{"formula": "KGaO2 (potassium metagallate)", "sg": "No. 194", "xc": "HSE06", "electron band mass [m_e]": 0.34}
{"formula": "zinc-blende magnesium selenide", "case": "at 0.5 GPa", "xc": "r2SCAN", "Hill-averaged shear modulus G_H [GPa]": 17.80, "VRH Young's modulus [GPa]": 47.97, "elastic constant C11 [GPa]": 65.66, "elastic constant C12 [GPa]": 45.92, "elastic constant C44 [GPa]": 26.39}
{"formula": "KRhP", "sg": "P4/nmm", "xc": "r2SCAN+rVV10", "zz component of the P electric-field-gradient tensor in its principal axis system [×10²¹ V/m²]": -3.13, "asymmetry parameter of the electric field gradient at P": 0.00}
{"formula": "KYGeS4", "sg": "No. 4", "case": "neutral S monovacancy (site 1 of 4), pure-element reservoirs, 28-atom supercell", "xc": "MACE-MPA-0 (machine-learned potential)", "defect formation enthalpy ΔH_f [eV]": 1.88}